Within r²SCAN, NaSr4B3N6 (space group Im-3m, cubic) is found to have a conventional cell volume (28 atoms) of 427.8 Å³.
Cs3Ga13As10 (space group P42/mmc, tetragonal) was studied in r²SCAN, where its unit cell volume (Z = 2) equals 1269 Å³.